Calculations on Ta2Mn2Ir3Rh (Fmmm) with AM05 (remark: another spin order may be lower) yield a net magnetic moment of 5.66 μB/formula unit.

With r2SCAN, we obtain for Np3PaCe2P6 (C2/m) a net moment per formula unit of 0.03 μB.

Calculations on Ag2CuO4Se (P-1) with r²SCAN+rVV10 yield a net magnetic moment of 0.00 μB per formula unit.

With r2SCAN, we obtain for Tb2Ni2Al (Immm) (remark: 4f moments left out) a total magnetic moment per formula unit of 0.00 μB.

Calculations on Ni7Pd3 (C2/m) with HSE03 yield a magnetic moment of 7.13 μB per formula unit.

With r2SCAN, we obtain for SnRu2La2 (C2/c) a net moment of 0.00 μB per formula unit.

Calculations on Al3Mn4Ti2 (P-3m1) with r2SCAN yield a total spin moment of 0.00 μB per formula unit.

With r2SCAN, we obtain for FeNb5 (C2/m) a total spin moment of 0.36 μB/formula unit.

With HSE06, we obtain for Ga2Co4Ca3 (C2/m) a total spin moment of 6.03 μB/formula unit.

With PBE0, we obtain for tungsten trifluoride (Pm-3m) a total magnetic moment of 0.00 μB per formula unit.

Calculations on CrLiS2 (Fd-3m) with r2SCAN yield a net moment per formula unit of 3.0 μB.

Calculations on SrCaGe (Pnma) with r2SCAN yield a magnetic moment of 0.00 μB per formula unit.

Calculations on Mn4CaSi2 (P4_2/mnm) with r2SCAN yield a magnetic moment of 0.00 μB per formula unit.

Calculations on Cr3Si-type triniobium aluminide with r2SCAN yield a magnetic moment of 0.00 μB/formula unit.

Calculations on CoGdGe3 (I4mm) with PBEsol+SOC (remark: other calculations of this phase find no net moment) yield a net magnetic moment of 6.80 μB per formula unit.

With PBEsol, we obtain for UAsS (P4/nmm) (remark: the magnetic order is undecided) a total magnetic moment of 2.24 μB per formula unit.

With PBE, we obtain for V2NiB2 (Pnnm) a net magnetic moment per formula unit of 0.00 μB.

Calculations on PbCo5Ge (P4/mmm) with HSEsol (remark: another spin order may be lower) yield a net moment of 9.12 μB per formula unit.

With r2SCAN, we obtain for tetracobalt nitride (P-43m) (remark: another spin order may be lower) a net moment of 5.32 μB per formula unit.

With HSE06, we obtain for alpha-zinc diphosphide a net magnetic moment per formula unit of 0.00 μB.

With vdW-DF-cx, we obtain for TiFe2Co2Ni7 (P-4m2) (remark: another spin order may be lower) a magnetic moment of 10.80 μB per formula unit.

With r2SCAN, we obtain for dicobalt nitride (Pnnm) a magnetic moment per formula unit of 0.00 μB.

Calculations on barium vanadium sulfide (P6_3/mmc) with r2SCAN yield a total magnetic moment of 0.99 μB per formula unit.

Calculations on Fe2MoAl (P4/mmm) with r2SCAN yield a total spin moment of 0.00 μB/formula unit.

Calculations on AlCoO3 (R3c) with r2SCAN yield a total spin moment of 0.00 μB/formula unit.

With HSE06, we obtain for Ni3CuPr2B4 (C222) (remark: another spin order may be lower) a magnetic moment per formula unit of 5.86 μB.

Calculations on Fe2BaSb2 (I4/mmm) with r2SCAN (remark: not the ground state; doubtful: it relaxed to a cell whose proportions differ from the given one's by over 8%) yield a magnetic moment of 6.16 μB/formula unit.

Calculations on dimanganese nitride (Pnnm) with r2SCAN (remark: another spin order may be lower) yield a net magnetic moment of 5.02 μB/formula unit.

With MVS, we obtain for L12 CrPt3 (Pm-3m) a magnetic moment per formula unit of 3.17 μB.

Calculations on BiInAu4 (F-43m) with r2SCAN yield a total spin moment of 0.00 μB/formula unit.

Calculations on Mg3MnO4 (Pmmm) with optB86b-vdW yield a net magnetic moment of 0.00 μB/formula unit.

Calculations on Li2ThC3N6 (P6_322) with PBEsol yield a magnetic moment per formula unit of 0.00 μB.